## Mg8Rh4B (Fd-3m)
DFT-r2SCAN results
root mean square Fermi speed: 0.48 ×10⁶ m/s
coupling weighted logarithmic mean phonon energy: 15 meV
coupling weighted root mean square phonon energy: 23 meV
lambda times mean square phonon energy: 210 meV²
phonon energy below which half of lambda lies: 13 meV
highest phonon energy: 69 meV

## LuNiAl (P-62m)
DFT-r2SCAN results
root mean square Fermi speed: 0.46 ×10⁶ m/s
coupling weighted logarithmic mean phonon energy: 14 meV
coupling weighted root mean square phonon energy: 19 meV
lambda times mean square phonon energy: 140 meV²
phonon energy below which half of lambda lies: 13 meV
highest phonon energy: 40 meV

## monoclinic La₂Ni₃Si₂ (P2₁/c)
DFT-PBEsol results
root mean square Fermi speed: 0.19 ×10⁶ m/s
coupling weighted logarithmic mean phonon energy: 13 meV
coupling weighted root mean square phonon energy: 18 meV
lambda times mean square phonon energy: 150 meV²
phonon energy below which half of lambda lies: 12 meV
highest phonon energy: 50 meV

## tetragonal ZrCuSn₂ (P4/nmm)
DFT-r2SCAN results
root mean square Fermi speed: 0.57 ×10⁶ m/s
coupling weighted logarithmic mean phonon energy: 11 meV
coupling weighted root mean square phonon energy: 15 meV
lambda times mean square phonon energy: 110 meV²
phonon energy below which half of lambda lies: 12 meV
highest phonon energy: 27 meV

## shandite-type Ni₃Sn₂S₂ (R3̄m)
DFT-r2SCAN results
root mean square Fermi speed: 0.41 ×10⁶ m/s
coupling weighted logarithmic mean phonon energy: 14 meV
coupling weighted root mean square phonon energy: 19 meV
lambda times mean square phonon energy: 140 meV²
phonon energy below which half of lambda lies: 14 meV
highest phonon energy: 49 meV